HSE06 run on CuCo8Sc3 in #8, iron substitutional on cobalt (site 2 of 4), 1-in-24 replacement finished: average DOS within approximately ±0.4 eV of the Fermi level = 0.305 states/eV per atom, spin polarization near EF = 5.66 %, total spin moment per cell = 35.39 Bohr magnetons, largest single-site spin moment (m_max) = 3.020 Bohr magnetons
HSE06 run on Au2MgSrGe2 in #12 (remark: doubtful) finished: average DOS within approximately ±0.4 eV of the Fermi level = 0.326 states/eV per atom
r2SCAN run on Sn2Fe3Ge in #191, arsenic substitutional on germanium, 1-in-6 replacement (remark: not the ground state) finished: average DOS within approximately ±0.4 eV of the Fermi level = 0.519 states/eV per atom, spin polarization near EF = -11.29 %, total spin moment per cell = 44.27 Bohr magnetons, largest single-site spin moment (m_max) = 2.638 Bohr magnetons
rVV10 run on 1T-TiSe2 in P-3m1 finished: average DOS within approximately ±0.4 eV of the Fermi level = 0.409 states/eV per atom
MS-PBEl run on VSn2TiSe3S5 in #6 finished: average DOS within approximately ±0.4 eV of the Fermi level = 0.371 states/eV per atom, spin polarization near EF = 37.54 %, largest single-site spin moment (m_max) = 1.474 Bohr magnetons
WC run on PtRu5 in #189, neutral antisite ruthenium on the platinum sublattice, 36-atom supercell finished: average DOS within approximately ±0.4 eV of the Fermi level = 0.902 states/eV per atom
r2SCAN run on Al3Mo in #69 finished: average DOS within approximately ±0.4 eV of the Fermi level = 0.673 states/eV per atom, highest Γ-point phonon frequency of the simulation cell = 411.6 cm-1
SCAN run on CrB-type nickel monoboride finished: average DOS within approximately ±0.4 eV of the Fermi level = 0.293 states/eV per atom
PBEsol+SOC run on Ni7V in #187 finished: average DOS within approximately ±0.4 eV of the Fermi level = 1.600 states/eV per atom
r2SCAN+SOC run on GaRu2W in #123 finished: average DOS within approximately ±0.4 eV of the Fermi level = 0.585 states/eV per atom
BEEF-vdW run on Ag2P2Se7 in C2/m finished: average DOS within approximately ±0.4 eV of the Fermi level = 0.803 states/eV per atom
LDA run on NiRhLa2B2N2 in #115, neutral nickel vacancy, 32-atom supercell finished: average DOS within approximately ±0.4 eV of the Fermi level = 0.343 states/eV per atom
PBEsol run on GaPdHf4 in #124, gold substitutional on palladium, 1-in-4 replacement finished: average DOS within approximately ±0.4 eV of the Fermi level = 1.052 states/eV per atom
PBEsol run on Zr2Fe3W in R-3m finished: average DOS within approximately ±0.4 eV of the Fermi level = 1.062 states/eV per atom, spin polarization near EF = -17.91 %, Hill shear modulus = 76.92 GPa, modulus of elasticity (Hill average) = 205.0 GPa, C11 = 326.0 GPa, C12 = 136.1 GPa
WC run on VHg2 in I4/mmm finished: average DOS within approximately ±0.4 eV of the Fermi level = 0.756 states/eV per atom, largest single-site spin moment (m_max) = 0.488 Bohr magnetons
r2SCAN run on Ga3Sc10Sb3 in #189, neutral antimony self-interstitial, 32-atom supercell finished: average DOS within approximately ±0.4 eV of the Fermi level = 0.762 states/eV per atom
optPBE-vdW run on Pd2Sc7Te2 in #44, fixed Sc7Ni2Te2 cell finished: average DOS within approximately ±0.4 eV of the Fermi level = 0.966 states/eV per atom
LDA run on In4Cu2Au in #2 finished: average DOS within approximately ±0.4 eV of the Fermi level = 0.362 states/eV per atom
PBEsol run on BaAg2GeSe3S in Cm finished: average DOS within approximately ±0.4 eV of the Fermi level = 0.027 states/eV per atom
r2SCAN run on Al5Fe in #189, spin-unpolarized finished: average DOS within approximately ±0.4 eV of the Fermi level = 0.475 states/eV per atom, energy relative to the ferromagnetically initialized state = 59.16 meV per Fe atom
r2SCAN+D3(BJ) run on VMoTa2S8 in #25, neutral interstitial hydrogen atom, 24-atom supercell finished: average DOS within approximately ±0.4 eV of the Fermi level = 0.353 states/eV per atom, spin polarization near EF = -9.39 %, total spin moment per cell = 2.934 Bohr magnetons, largest single-site spin moment (m_max) = 0.905 Bohr magnetons
r2SCAN+SOC run on Ga2ScLa in #123, hafnium substitutional on lanthanum, 1-in-8 replacement finished: average DOS within approximately ±0.4 eV of the Fermi level = 0.579 states/eV per atom
r2SCAN run on NbSi4C5 in #156, tantalum substitutional on niobium, 1-in-7 replacement finished: average DOS within approximately ±0.4 eV of the Fermi level = 0.212 states/eV per atom
MS0 run on inverse perovskite InSc3N, tin substitutional on indium, 1-in-7 replacement finished: average DOS within approximately ±0.4 eV of the Fermi level = 0.481 states/eV per atom